Computed values

Q: What does r2SCAN give for cubic Hf3SiO8 [P-43m]?
A: The theoretical density is 9.20 g/cm³, the energy above the convex hull of competing phases is 69 meV atom⁻¹ and the cohesive energy of the solid is 7.43 eV per atom.

Task: estimate the r2SCAN+rVV10 result for trigonal B34O9S28 [P3].
Answer: theoretical density 2.49 g/cm³, energy above the convex hull of competing phases 33 meV atom⁻¹ and cohesive energy of the solid 5.49 eV per atom

Q: What does r2SCAN give for DyRuSi [Pnma]?
A: The theoretical density is 9.12 g/cm³, the energy above the convex hull of competing phases is 7 meV atom⁻¹ and the total density of states (TDOS) at E_F is 0.74 per eV per atom.

Task: estimate the r2SCAN+U result for cubic EuMn7O12 [Im-3].
Answer: theoretical density 5.87 g/cm³

Q: What does r2SCAN+rVV10 give for orthorhombic Cs2ZrAs2 [Ibam] (remark: elastically unstable)?
A: The theoretical density is 4.26 g/cm³.

Task: estimate the r2SCAN result for FeCo2B [Cmcm].
Answer: theoretical density 8.07 g/cm³, energy above the convex hull of competing phases 63 meV atom⁻¹, cohesive energy of the solid 5.27 eV per atom and total density of states (TDOS) at E_F 0.63 per eV per atom

Task: estimate the r2SCAN+rVV10 result for orthorhombic Cs2Tl2PdSn2Te9 [Fmmm].
Answer: theoretical density 6.38 g/cm³, energy above the convex hull of competing phases 25 meV atom⁻¹ and cohesive energy of the solid 3.01 eV per atom

Q: What does r2SCAN give for tetragonal Y4AgAuMg2 [P4/mmm] (1/1 superlattice)?
A: The theoretical density is 5.856 g/cm³, the average nearest-neighbor distance is 3.190 Å, the lattice constant a is 5.226 Å, the lattice parameter c is 7.364 Å, the average distance from Au to its 8 nearest neighbors is 3.183 Å and the average distance from Ag to its 8 nearest neighbors is 3.209 Å.

Task: estimate the r2SCAN+U result for monoclinic Cu2MoO4 [P2/c].
Answer: theoretical density 5.48 g/cm³ and energy above the convex hull of competing phases 48 meV atom⁻¹

Q: What does r2SCAN+rVV10 give for Al0.54Ca0.3Si0.16O0.745N0.457 glass (remark: a learned potential made the glass)?
A: The mass per unit volume is 2.94 g/cm³.

Task: estimate the r2SCAN result for orthorhombic Nb6Mo5Ru [Immm].
Answer: theoretical density 9.53 g/cm³, energy above the convex hull of competing phases -7 meV atom⁻¹, cohesive energy of the solid 6.28 eV per atom and total density of states (TDOS) at E_F 0.55 per eV per atom

Q: What does PBEsol give for RbCu4S3 [P4/mmm]?
A: The theoretical density is 5.222 g/cm³, the average nearest-neighbor distance is 2.435 Å, the lattice constant a is 3.850 Å, the lattice parameter c is 9.353 Å and the average Rb-site bond length (20 nearest neighbors) is 3.626 Å.
Experiment gives it a density of 4.975 g/cm³ (tetragonal, X-ray density) and a = 3.928, c = 9.43 Å (KCu4S3 type, single crystal, X-ray diffraction).

Q: What does r2SCAN give for NaLi3ZrSe2S2 [Cmm2]?
A: The theoretical density is 2.537 g/cm³, the average nearest-neighbor distance is 2.513 Å, the lattice constant a is 8.698 Å, the b is 8.721 Å, the lattice parameter c is 6.162 Å and the average Li-site bond length (4 nearest neighbors) is 2.604 Å.

Task: estimate the r2SCAN+rVV10 result for Hf0.67La0.18Y0.15O1.245N0.393 glass (remark: a learned potential made the glass).
Answer: density (d) 8.247 g/cm³, elastic modulus 132.327 GPa, mean cation coordination number 6.084, average bond length 2.223 Å and ΔE_f -3.237 eV per atom

Q: What does r2SCAN give for hexagonal FeGa2Al6 [P-62m]?
A: The theoretical density is 4.27 g/cm³, the energy above the convex hull of competing phases is 57 meV atom⁻¹, the cohesive energy of the solid is 3.59 eV per atom and the total density of states (TDOS) at E_F is 0.23 per eV per atom.

Task: estimate the r2SCAN result for monoclinic Sr2Pb2MnFeTaWO12 [Cc].
Answer: theoretical density 7.99 g/cm³, energy above the convex hull of competing phases 64 meV atom⁻¹ and cohesive energy of the solid 5.74 eV per atom

Q: What does HSE06 give for triclinic Ra4BaThMo2O12 [P-1]?
A: The theoretical density is 8.18 g/cm³ and the energy above the convex hull of competing phases is 18 meV atom⁻¹.

Q: What does r2SCAN give for cubic CmO2 [Fm-3m]?
A: The theoretical density is 11.64 g/cm³, the energy above the convex hull of competing phases is -11 meV atom⁻¹, the cohesive energy of the solid is 6.18 eV per atom and the total density of states (TDOS) at E_F is 0.64 per eV per atom.

Task: estimate the r2SCAN result for Au3AlO4 [P-1].
Answer: theoretical density 10.94 g/cm³, energy above the convex hull of competing phases 65 meV atom⁻¹ and cohesive energy of the solid 4.20 eV per atom

Q: What does r2SCAN give for hexagonal Li2CuAs [P6_3/mmc]?
A: The theoretical density is 4.27 g/cm³, the energy above the convex hull of competing phases is -15 meV atom⁻¹, the cohesive energy of the solid is 3.07 eV per atom and the total density of states (TDOS) at E_F is 0.08 per eV per atom.

Task: estimate the r2SCAN result for tetragonal NbFe2Au7 [P4/mmm].
Answer: theoretical density 15.12 g/cm³, energy above the convex hull of competing phases 178 meV atom⁻¹, cohesive energy of the solid 3.84 eV per atom and total density of states (TDOS) at E_F 0.56 per eV per atom

Task: estimate the r2SCAN+rVV10 result for Bi4Te5 [C2/m].
Answer: theoretical density 6.78 g/cm³, energy above the convex hull of competing phases 75 meV atom⁻¹ and cohesive energy of the solid 2.70 eV per atom

Q: What does r2SCAN+rVV10 give for amorphous Hf66Sr34 oxynitride with 14% N (remark: a learned potential made the glass)?
A: The density (d) is 7.678 g/cm³, the elastic modulus is 97.083 GPa, the mean cation coordination number is 6.099, the average bond length is 2.280 Å and the ΔE_f is -3.290 eV per atom.

Q: What does r2SCAN give for orthorhombic LiSi2N3 [Cmc2_1]?
A: The theoretical density is 3.00 g/cm³, the energy above the convex hull of competing phases is -108 meV atom⁻¹ and the cohesive energy of the solid is 5.54 eV per atom.

Task: estimate the r2SCAN result for tetragonal Hf2MoPd [P4/mmm].
Answer: theoretical density 12.86 g/cm³, average nearest-neighbor distance 2.847 Å, lattice constant a 3.326 Å, lattice parameter c 6.530 Å and average Pd-site bond length (14 nearest neighbors) 3.072 Å

Task: estimate the PBEsol result for Rh2B [Fm-3m].
Answer: theoretical density 10.18 g/cm³, energy above the convex hull of competing phases 161 meV atom⁻¹ and total density of states (TDOS) at E_F 0.93 per eV per atom

Q: What does r2SCAN+rVV10 give for trigonal CsY21Ni14Si14Cl14 [P-3]?
A: The theoretical density is 3.97 g/cm³, the energy above the convex hull of competing phases is -5 meV atom⁻¹, the cohesive energy of the solid is 5.28 eV per atom and the total density of states (TDOS) at E_F is 0.25 per eV per atom.